Calculated properties

formula & space group & theory & remark & highest Γ-point phonon frequency [cm^-1] \\
\hline
CaCu2S4Si & I-42m, no. 121 & HSE06 & without LO-TO splitting & 523 \\